Compound & System & Method & Remark & Result \\
\hline
SiC & Mn migration by the interstitial mechanism, 3C, charge +2, unpaired electrons: 5 & RPA+ on r²SCAN's orbitals & this method missed its lab check & activation energy for 3D migration 2.66 eV \\
BAs & P migration by the interstitial mechanism, zinc-blende, charge -1 & CCSD(T) embedded in RPA+ & HSE06's own value at that k-point differs by 0.33 eV from that with the cell's usual sampling, so the defect's levels disperse or its state differs; The region's orbitals weren't clearly set apart from the rest in both structures, so the two regions may not be alike; this method missed its lab check & activation energy for 3D migration 1.61 eV \\
AlN (aluminum nitride) & diffusion of interstitial gold, wurtzite, q=+1 & RPA+ on HSE06's orbitals & r2SCAN's value in the smaller cell, where this and the later corrections are taken, differs from the larger cell's by 0.26 eV; this method missed its lab check & ΔE$_{m}$ for migration in the (0 0 1) plane 1.24 eV \\
ZrO$_{2}$ (zirconium oxide) & zirconium vacancy diffusion, monoclinic, q=-4 & RPA+ on HSE06's orbitals & not checked against measurements & energy barrier of the second-shortest elementary jump (3.44 Å) 2.95 eV \\
Al$_{2}$O$_{3}$ (aluminum oxide) & diffusion of interstitial phosphorus, θ-phase, q=+5 & RPA+ on HSE06's orbitals & r2SCAN's barrier changed by +0.41 eV from the smaller supercell to the larger, so it may not be converged in the cell's size; In r2SCAN a form with the displaced host atom further from the guest, or the host further rearranged, lies up to 0.6 eV below the lowest compact form; r2SCAN's value in the smaller cell, where this and the later corrections are taken, differs from the larger cell's by 0.35 eV; this method missed its lab check & migration energy barrier in the [0 1 0] direction 3.00 eV \\
GeO$_{2}$ & diffusion of interstitial zinc, α-quartz, q=+2 & RPA+ on r²SCAN's orbitals & this method missed its lab check & migration energy barrier in the [0 0 1] direction 0.21 eV \\